Simulation summary

* CaLaMg (P4/nmm): r2SCAN intensity reflection coefficient at 450 nm 59 %, intensity reflection coefficient at 550 nm 68 %, intensity reflection coefficient at 633 nm 68 %, intensity reflection coefficient at 650 nm 68 %
* Cu2AuSn4 (R-3m): r2SCAN intensity reflection coefficient at 450 nm 77 %, intensity reflection coefficient at 550 nm 79 %, intensity reflection coefficient at 633 nm 76 %, intensity reflection coefficient at 650 nm 76 %
* Al5HfRh2 (I4/mmm): r2SCAN intensity reflection coefficient at 450 nm 53 %, intensity reflection coefficient at 550 nm 49 %, intensity reflection coefficient at 633 nm 52 %, intensity reflection coefficient at 650 nm 52 %
* CuGaLa2 (P4/mmm): r2SCAN intensity reflection coefficient at 450 nm 60 %, intensity reflection coefficient at 550 nm 62 %, intensity reflection coefficient at 633 nm 59 %, intensity reflection coefficient at 650 nm 59 %
* ScHfNi2Ga4 (Amm2): r2SCAN intensity reflection coefficient at 450 nm 46 %, intensity reflection coefficient at 550 nm 49 %, intensity reflection coefficient at 633 nm 54 %, intensity reflection coefficient at 650 nm 55 %
* Ba2In2Sb4Sr (C2/m): r2SCAN+rVV10 intensity reflection coefficient at 450 nm 42 %, intensity reflection coefficient at 550 nm 41 %, intensity reflection coefficient at 633 nm 39 %, intensity reflection coefficient at 650 nm 39 %
* CuMgPd (Cm): r2SCAN intensity reflection coefficient at 450 nm 55 %, intensity reflection coefficient at 550 nm 62 %, intensity reflection coefficient at 633 nm 66 %, intensity reflection coefficient at 650 nm 67 %
* Ca6Ag5Ge (Cmmm): r2SCAN intensity reflection coefficient at 450 nm 47 %, intensity reflection coefficient at 550 nm 63 %, intensity reflection coefficient at 633 nm 70 %, intensity reflection coefficient at 650 nm 70 %
* IrRh5Zr4 (C2/m): r2SCAN intensity reflection coefficient at 450 nm 49 %, intensity reflection coefficient at 550 nm 51 %, intensity reflection coefficient at 633 nm 55 %, intensity reflection coefficient at 650 nm 55 %
* BrHPaTe (R3m): r2SCAN+rVV10 intensity reflection coefficient at 450 nm 32 %, intensity reflection coefficient at 550 nm 33 %, intensity reflection coefficient at 633 nm 27 %, intensity reflection coefficient at 650 nm 27 %
* Ga3RhRu2 (Cmmm): r2SCAN intensity reflection coefficient at 450 nm 43 %, intensity reflection coefficient at 550 nm 41 %, intensity reflection coefficient at 633 nm 35 %, intensity reflection coefficient at 650 nm 35 %
* Cs4IrH6 (R-3c): r2SCAN+rVV10 intensity reflection coefficient at 450 nm 6 %, intensity reflection coefficient at 550 nm 4 %, intensity reflection coefficient at 633 nm 2 %, intensity reflection coefficient at 650 nm 2 %